DFT results

Hg2F5 in No. 2
functional: r2SCAN meta-GGA
cell volume V: 195.6 Å³
number of formula units Z: 2

NbTiC2 in No. 227
functional: r2SCAN meta-GGA
cell volume V (Z = 16): 686.3 Å³

HfZr2C3 in No. 139
functional: DFT-LDA
cell volume V: 147.4 Å³
number of formula units Z: 2

AlYO3 in C2/m
functional: SevenNet-0 (machine-learned potential)
cell volume V: 258.2 Å³
number of formula units Z: 4